Simulation summary

At the r2SCAN + spin-orbit coupling level, n-type carriers in Sn2As2Te5 in P-3m1 (remark: The undoped crystal's own electrons and holes change the coefficient by 10 μV/K or more up to 10¹⁹ per cm³ at 300 K, up to 10²⁰ at 600 K and up to 10²⁰ at 900 K, and the second set's often at heavier doping and lower temperature too. Those values, of which some even have their sign reversed, hang on the gap, and on giving electrons and holes the same relaxation time. r2SCAN usually makes a gap too narrow) shows a Seebeck coefficient S at T = 600 K and doping concentration 1e+18 cm⁻³ of 84 μV/K, a Seebeck coefficient S at T = 600 K and doping concentration 1e+19 cm⁻³ of 54 μV/K and a Seebeck coefficient S at T = 600 K and doping concentration 1e+20 cm⁻³ of -132 μV/K.